Simulation summary

Mn3Co2PtNi2 [Fmm2] was studied in DFT (PBEsol) (remark: doubtful), where its unit cell volume equals 366.6 Å³ and its number of formula units Z equals 4.

epsilon-FeSi-type nickel monosilicide was studied in DFT (r2SCAN), where its cell volume V (Z = 4) equals 89.00 Å³.

Within MACE-MPA-0 (machine-learned potential), V₁₀NiPt [P1̄, #2] is found to have a unit cell volume (12 atoms) of 160.3 Å³.

Within DFT (r2SCAN), Ca₂Pd₄Ga₃ [Cmce, #64] is found to have a volume of the unit cell of 645.1 Å³, a number of atoms in the cell of 36 and a volume per atom of 17.92 Å³.